Hf2MoAg [Fm-3m, no. 225] was studied in r²SCAN, where its lowest optical phonon at the zone centre (negative if imaginary) equals 140.0 cm⁻¹, its mean linear thermal expansion coefficient at 300 K equals 8.001 10⁻⁶/K, its mean Grüneisen parameter at 300 K equals 1.691, its heat capacity at constant pressure at 300 K equals 99.40 J/(mol K) and its entropy at 298.15 K equals 155.68 J/(mol K). Within PBEsol, ordered InAs0.5Sb0.5 [R-3m, no. 166] is found to have a lowest optical phonon at the zone centre (negative if imaginary) of 78.16 cm⁻¹, a mean linear thermal expansion coefficient at 300 K of 17.99 10⁻⁶/K, a mean Grüneisen parameter at 300 K of 2.053, a heat capacity at constant pressure at 300 K of 51.28 J/(mol K) and an entropy at 298.15 K of 95.42 J/(mol K).